[r²SCAN+rVV10] RbGaHfBr6 (P-31c): EFG tensor eigenvalue Vzz for Rb = 0.35 ×10²¹ V/m², EFG asymmetry parameter η at the Rb site = 0.00, magnitude of CQ(Rb) = 1.14 MHz, highest NQR transition frequency for Rb = 0.570 MHz, EFG tensor eigenvalue Vzz for Ga = 0.79 ×10²¹ V/m², EFG asymmetry parameter η at the Ga site = 0.00
[r²SCAN+U] LaMgMnSnO6 (Pc): C46 = -1.9 GPa
[r²SCAN+U] Fe2(PO4)3 (R-3c): E_form = -1.86 eV per atom
[r²SCAN+rVV10] P-3m1 SrMg2Bi2(0001) on P63/mmc MoSe2(0001): ideal work of separation (W_sep) = 0.394 J/m2, shortest interatomic distance across the interface = 2.90 Å
[r²SCAN with HSE06 band edges] BaZrO3 (I4/mcm), Cl on O's site, site 4a at 0 0 0.25, in the growth that favours it most (remark: further charges may be stable): E_form at the VBM (q = 0) = 3.29 eV
[r²SCAN+U+rVV10] RbAg2MnBr6 (P1): 4p-projected electron count per Rb site in the occupied bands = 6.0, occupied Rb 4p band centre relative to EF = -9.95 eV, 4d-projected electron count per Ag site in the occupied bands = 9.8, occupied Ag 4d band centre relative to EF = -3.09 eV, 3d-projected electron count per Mn site in the occupied bands = 5.2, occupied Mn 3d band centre relative to EF = -3.67 eV
[Boltzmann equation in r²SCAN, with Ba's mass set to 40] cubic BaSnO3 (Pm-3m), temperature: 300, mass of: Ba, mass: 40.0: r2SCAN Boltzmann-transport lattice thermal conductivity κ_lat at 300 K, averaged over x, y and z, with the mass of one element artificially changed = 11.26 W/mK, lattice thermal conductivity along the most conductive direction at 300 K (BTE, r2SCAN, atomic mass of one element changed) = 11.26 W/mK, κ_lat along the lowest-conductivity axis (T = 300 K, BTE, r²SCAN, mass of one atomic species changed) = 11.26 W/mK, κ_lat anisotropy ratio (max/min) at 300 K from the r2SCAN phonon BTE with mass substitution on a single element = 1.00, isotopically pure average lattice thermal conductivity at 300 K (r2SCAN, BTE, one element's mass changed) = 11.45 W/mK, mean phonon Γ/ω at 300 K (r2SCAN BTE, atomic mass of one species altered) = 1.86 %
[HSE06 + spin-orbit coupling] Sr5Se4S (I4/mmm), p-type transport: thermoelectric power at 900 K and a carrier density of 1e+18 cm⁻³ = 644 μV/K, thermoelectric power at 900 K and a carrier density of 1e+19 cm⁻³ = 446 μV/K, thermoelectric power at 900 K and a carrier density of 1e+20 cm⁻³ = 255 μV/K, thermoelectric power at 900 K and a carrier density of 1e+21 cm⁻³ = 111 μV/K
[OFR2] AuPd4In (P3m1), cell parameters taken from AuAg4In (remark: doubtful): density of electronic states g(E) within roughly 0.2 eV on either side of the Fermi level = 1.114 states/eV per atom
[r2SCAN meta-GGA] Sr4MgTi3O12 (Im-3m): EFG tensor eigenvalue Vzz for Sr = -0.84 ×10²¹ V/m², EFG asymmetry parameter η at the Sr site = 0.00, magnitude of CQ(Sr) = 6.21 MHz, highest NQR transition frequency for Sr = 1.03 MHz, EFG tensor eigenvalue Vzz for Mg = 0.00 ×10²¹ V/m², EFG tensor eigenvalue Vzz for Ti = -5.75 ×10²¹ V/m²
[r2SCAN meta-GGA] InGa3N4 (Pm): atomic volume = 12.4 Å^3/atom
[vdW-DF-cx] LuHI2 (P63/mmc), +0.8% uniaxial strain along [11-20]: computed band gap = 2.82 eV
[HSE06 hybrid DFT] La4N2Te3 (C2/c): atomic volume = 28.9 Å^3/atom
[HSE06 hybrid DFT] RbTl2PaF8 (I-4m2): computed min. direct gap = 4.90 eV, computed Eg^SOC = 4.63 eV, computed direct gap Eg,dir with spin-orbit coupling included = 4.70 eV
[r²SCAN+rVV10 with HSE06 band edges] GeF2 (011) [P2_12_12_1] covered by CaBr2 (110) [Pnnm]: valence band offset Ev(film) − Ev(substrate) = -0.237 eV, conduction band offset Ec(film) − Ec(substrate) = 0.506 eV
[r2SCAN meta-GGA] V5FeIr4 (P4/mmm): 3d-projected electron count per V site in the occupied bands = 3.9, occupied V 3d band centre relative to EF = -2.26 eV, 3d-projected electron count per Fe site in the occupied bands = 6.8, occupied Fe 3d band centre relative to EF = -2.65 eV, 5d-projected electron count per Ir site in the occupied bands = 7.9, occupied Ir 5d band centre relative to EF = -3.63 eV
[DFT-LDA] CdInGaGeN4 (I-4), uniaxial strain ∥ [100]: -3%: computed minimum direct band gap = 0.740 eV
[r2SCAN meta-GGA] ScPd2Sb (I4/mmm): orbital-resolved DOS at EF for Sc 3d (eV⁻¹ per Sc atom) = 0.33, orbital-resolved DOS at EF for Pd 4d (eV⁻¹ per Pd atom) = 0.094, orbital-resolved DOS at EF for Sb 5s (eV⁻¹ per Sb atom) = 0.040, orbital-resolved DOS at EF for Sb 5p (eV⁻¹ per Sb atom) = 0.060
[r2SCAN meta-GGA] SrZn3Al4 (P4/mmm): NN Zn–Zn separation = 2.50 Å, distance between the nearest zinc and aluminum atoms = 2.59 Å, distance between the nearest strontium and zinc atoms = 3.28 Å
[r2SCAN meta-GGA] K3LiIr2O9 (P63/mmc): electronic density of states N(EF) with SO coupling = 0.44 per eV per atom, SOC-corrected cohesive energy = 4.09 eV per atom
[r²SCAN+rVV10 with HSE06 band edges] Bi4Si3O12 (100) [I-43d] covered by LaBO3 (101) [Pnma]: valence band offset Ev(film) − Ev(substrate) = -0.287 eV, conduction band offset Ec(film) − Ec(substrate) = 1.61 eV
[r2SCAN meta-GGA] Y3Mg3Ir2Pd (P-62m): electronic density of states N(EF) with SO coupling = 0.56 per eV per atom
[r²SCAN with HSE06 band edges] CdSiAsP (I2_12_12_1), substitutional Li on the Cd site: ε(-/0) − Ev = 0.03 eV, Ec − ε(-/0) = 1.82 eV
[r2SCAN meta-GGA] CrMn4Al3 (P4/mmm): ρλ product along the least favorable axis = 26.5 ×10⁻¹⁶ Ω m²
[r2SCAN meta-GGA] RbLu2CuSe3S (Cmcm): EFG tensor eigenvalue Vzz for S = 4.93 ×10²¹ V/m², EFG asymmetry parameter η at the S site = 0.36, magnitude of CQ(S) = 8.28 MHz, highest NQR transition frequency for S = 4.23 MHz
[r²SCAN+rVV10] SnN2Se2 (C2/m): C44 = 4.6 GPa, C55 = 2.8 GPa, C66 = 28.1 GPa, C15 = -1.7 GPa, C25 = 1.8 GPa, C35 = -0.4 GPa
[r²SCAN+rVV10 with HSE06 band edges] Co2FeAl (100) [Fm-3m]/BiCuS2 (001) [Pnma] (remark: this method failed a lab check: a barrier's change between two metals on one substrate): n-SBH = -0.000507 eV, p-SBH = 1.20 eV
[r2SCAN meta-GGA] Zr2RhPd5 (Pbam): 4d-projected electron count per Zr site in the occupied bands = 2.8, occupied Zr 4d band centre relative to EF = -3.01 eV, 4d-projected electron count per Rh site in the occupied bands = 8.4, occupied Rh 4d band centre relative to EF = -2.25 eV, 4d-projected electron count per Pd site in the occupied bands = 9.3, occupied Pd 4d band centre relative to EF = -3.09 eV
[r2SCAN meta-GGA] V3GaC (Cmcm): mass density = 6.49 g cm⁻³, energy above the lowest-energy combination of other phases = 15 meV atom⁻¹, cohesive energy per atom = 5.38 eV per atom, D(EF) = 0.54 per eV per atom
[r²SCAN+rVV10] Tl3HoSb2S6 (C2/m): EFG tensor eigenvalue Vzz for Sb = -0.78 ×10²¹ V/m², EFG asymmetry parameter η at the Sb site = 0.11, magnitude of CQ(Sb) = 10.2 MHz, highest NQR transition frequency for Sb = 3.07 MHz
[r²SCAN+rVV10] Ga4Bi3As (R3m): imaginary part of the dielectric constant due to interband transitions at 0.5 eV = 7.9, imaginary part of the dielectric constant due to interband transitions at 0.75 eV = 5.5, imaginary part of the dielectric constant due to interband transitions at 1 eV = 8.7, imaginary part of the dielectric constant due to interband transitions at 1.25 eV = 17, imaginary part of the dielectric constant due to interband transitions at 1.5 eV = 20, imaginary part of the dielectric constant due to interband transitions at 2 eV = 14
[r²SCAN+D3(BJ)] HfZr4S3Se7 (P3m1), uniaxial strain ∥ [11-20]: +3%: mean ε_trans = -0.599 %